Calculated properties

compound	space group	case	method	phonon frequency below which 50% of the heat is carried for a grain size of 100 nm [cm⁻¹]	phonon frequency below which 90% of the heat is carried for a grain size of 100 nm [cm⁻¹]
Cu2ZnMnTe4	I-42m	at 300 K	r2SCAN+rVV10	35	87